DFT results

## chalcopyrite CdGeP2 [I-42d]
PET-OMAD-S (machine-learned potential) results
linear CTE α_avg (300 K): 5.132 ppm/°C
heat-capacity-weighted average of the mode Grüneisen parameters at 300 K: 0.656
C_p at 300 K: 89.64 J/(mol K)
entropy S at T = 298.15 K: 123.12 J/(mol K)
measured: linear thermal expansion coefficient 3.2 10⁻⁶/K (300 K), standard entropy 135.6 J/(mol K)

## chalcopyrite MgSnP2
PET-OMAD-S (machine-learned potential) results
linear CTE α_avg (300 K): 3.880 ppm/°C
heat-capacity-weighted average of the mode Grüneisen parameters at 300 K: 0.458
C_p at 300 K: 88.92 J/(mol K)
entropy S at T = 298.15 K: 114.96 J/(mol K)